First-principles data

## Tl₅AtCl₄ in #12
r²SCAN+rVV10 results
electron effective mass mn* (density of states): 0.66 m_e
effective DOS Nc (T = 300 K): 1.3e+19 per cm³
energy separation to the next conduction band: 1.17 eV
hole effective mass: 0.59 m_e
density of states effective mass of holes: 0.71 m_e
effective valence band density of states (300 K): 1.5e+19 per cm³

## ErYO2(CN2) in P3m1
r2SCAN results
electron effective mass mn* (density of states): 0.78 m_e
effective DOS Nc (T = 300 K): 1.7e+19 per cm³
energy separation to the next conduction band: 1.20 eV
hole effective mass: 3.0 m_e
density of states effective mass of holes: 8.3 m_e
effective valence band density of states (300 K): 6e+20 per cm³

## HgZn₃S₄ in #215
r2SCAN results
electron effective mass mn* (density of states): 0.17 m_e
effective DOS Nc (T = 300 K): 1.7e+18 per cm³
energy separation to the next conduction band: 1.58 eV
hole effective mass: 0.89 m_e
density of states effective mass of holes: 2.7 m_e
effective valence band density of states (300 K): 1.1e+20 per cm³

## RbCuThTe3 in Cmcm
r²SCAN+rVV10 results
electron effective mass mn* (density of states): 0.86 m_e
effective DOS Nc (T = 300 K): 2e+19 per cm³
energy separation to the next conduction band: 0.16 eV
hole effective mass: 0.75 m_e
density of states effective mass of holes: 1.2 m_e
effective valence band density of states (300 K): 3.2e+19 per cm³

## NaLiNH in Pnma
r2SCAN results
electron effective mass mn* (density of states): 0.39 m_e
effective DOS Nc (T = 300 K): 6.2e+18 per cm³
energy separation to the next conduction band: 2.21 eV
hole effective mass: 1.8 m_e
density of states effective mass of holes: 5.0 m_e
effective valence band density of states (300 K): 2.8e+20 per cm³

## Ca₆AsP₂I₃ in #12
r²SCAN+rVV10 results
electron effective mass mn* (density of states): 1.1 m_e
effective DOS Nc (T = 300 K): 3e+19 per cm³
energy separation to the next conduction band: 0.49 eV
hole effective mass: 1.9 m_e
density of states effective mass of holes: 2.7 m_e
effective valence band density of states (300 K): 1.1e+20 per cm³

## GeO₂ in #87
r2SCAN results
electron effective mass mn* (density of states): 0.35 m_e
effective DOS Nc (T = 300 K): 5.2e+18 per cm³
energy separation to the next conduction band: 2.47 eV
hole effective mass: 15 m_e
density of states effective mass of holes: 17 m_e
effective valence band density of states (300 K): 1.7e+21 per cm³

## Sr₂VWO₆ in #12
r²SCAN+U results
electron effective mass mn* (density of states): 3.7 m_e
effective DOS Nc (T = 300 K): 1.8e+20 per cm³
energy offset of the next same-spin conduction band: 0.55 eV
hole effective mass: 1.6 m_e
density of states effective mass of holes: 6.1 m_e
effective valence band density of states (300 K): 3.7e+20 per cm³

## C₈H₈BrNO₂ in #4
r²SCAN+rVV10 results
electron effective mass mn* (density of states): 7.9 m_e
effective DOS Nc (T = 300 K): 5.6e+20 per cm³
energy separation to the next conduction band: 0.00 eV
hole effective mass: 15 m_e
density of states effective mass of holes: 13 m_e
effective valence band density of states (300 K): 1.2e+21 per cm³

## BaMoO₃ in #8
r²SCAN+U results
electron effective mass mn* (density of states): 7.6 m_e
effective DOS Nc (T = 300 K): 5.3e+20 per cm³
energy offset of the next same-spin conduction band: 0.12 eV
hole effective mass: 1.8 m_e
density of states effective mass of holes: 3.5 m_e
effective valence band density of states (300 K): 1.6e+20 per cm³

## C7H10NO5P in P-1
r²SCAN+rVV10 results
electron effective mass mn* (density of states): 3.2 m_e
effective DOS Nc (T = 300 K): 1.4e+20 per cm³
energy separation to the next conduction band: 0.16 eV
hole effective mass: 3.1 m_e
density of states effective mass of holes: 4.8 m_e
effective valence band density of states (300 K): 2.6e+20 per cm³

## C₁₀H₁₈Cl₂O₂ in #4
r²SCAN+rVV10 results
electron effective mass mn* (density of states): 4.5 m_e
effective DOS Nc (T = 300 K): 2.4e+20 per cm³
energy separation to the next conduction band: 0.16 eV
hole effective mass: 8.6 m_e
density of states effective mass of holes: 8.3 m_e
effective valence band density of states (300 K): 6e+20 per cm³